DFT results

Task: estimate the r2SCAN result for Y2ZnGa [Fm-3m, No. 225].
Answer: Fermi-level density of states 0.61 per eV per atom

Q: What does r2SCAN give for NiCuSi [P2_1/m, No. 11]?
A: The Fermi-level density of states is 0.37 per eV per atom.

Task: estimate the r2SCAN result for Ti2RuIn [P4/mmm, No. 123].
Answer: Fermi-level density of states 0.85 per eV per atom

Task: estimate the r2SCAN result for Co3Ir [P-6m2, No. 187].
Answer: Fermi-level density of states 0.82 per eV per atom

Q: What does r2SCAN give for Zr4NiC3 [P6_3/mmc, No. 194]?
A: The Fermi-level density of states is 0.22 per eV per atom.

Task: estimate the r2SCAN result for NdRhZn [Pnma].
Answer: Fermi-level density of states 0.47 per eV per atom

Q: What does r2SCAN give for Ti3Ni3PdAs4 [Pm, No. 6]?
A: The Fermi-level density of states is 0.17 per eV per atom.

Task: estimate the r2SCAN result for SrNi2GeAs [I4mm, No. 107].
Answer: Fermi-level density of states 0.62 per eV per atom

Q: What does r2SCAN give for Ca5Al5Sn [P-6m2, No. 187]?
A: The Fermi-level density of states is 0.37 per eV per atom.

Q: What does r2SCAN+U give for K3Ce2EuO6 [C2/m, No. 12]?
A: The Fermi-level density of states is 1.01 per eV per atom.

Task: estimate the r2SCAN result for Pd8AgBi2 [Immm, No. 71].
Answer: Fermi-level density of states 0.41 per eV per atom

Task: estimate the r2SCAN result for BaPd3Si [Imma].
Answer: Fermi-level density of states 0.42 per eV per atom